We ran GFN1-xTB (tight binding) on MoWS2Se2 [Cm] (remark: doubtful: it relaxed to a cell whose proportions differ from the given one's by over 8%) and found that its unit cell volume is 216.7 Å³, its number of formula units Z is 2 and its volume per atom is 18.06 Å³.

When Pd3Pt2 [I4/mmm] is calculated with DFT (r2SCAN), the unit cell volume is 150.9 Å³ and the number of atoms in the cell is 10.

When MgCdZn2S4 [R3m] is calculated with DFT (r2SCAN), the unit cell volume (hexagonal axes) is 522.0 Å³ and the number of formula units Z is 3.

When LaCaNi4In2 [P-6m2] is calculated with r²SCAN+rVV10+SOC, the unit cell volume is 156.1 Å³ and the number of formula units Z is 1.

We ran GFN1-xTB (tight binding) on GaAs [P63/mmc] (remark: doubtful: it relaxed to a cell whose proportions differ from the given one's by over 8%) and found that its unit cell volume is 124.5 Å³ and its number of atoms in the cell is 4.

We ran DFT (PBE) on IrNiSi4 [C2/m] and found that its unit cell volume is 347.2 Å³ and its number of atoms in the cell is 24.

We ran rMS-RPBEl on PuGe2 [P6/mmm] (remark: not the ground state) and found that its unit cell volume is 61.41 Å³, its number of atoms in the cell is 3 and its volume per atom is 20.47 Å³.

When NaSn3 [Pm-3m] is calculated with DFT (r2SCAN), the unit cell volume (Z = 1) is 104.1 Å³.